Simulation summary

At the DFT (r2SCAN) level, LaMg6Ga2 (P4/mmm) shows a unit cell volume (9 atoms) of 204.9 Å³ and a volume per atom of 22.77 Å³.
According to MACE-MPA-0 (machine-learned potential), Hf₄CrN₄ (I4/m) has a cell volume (18 atoms) of 222.2 Å³.
According to HISS, Ca2RhNiZn (Imm2) has a unit cell volume (Z = 2) of 197.6 Å³.
According to DFT (r2SCAN), Sc2FeAl4Si2 (I4/mmm) has a unit cell volume (18 atoms) of 298.3 Å³.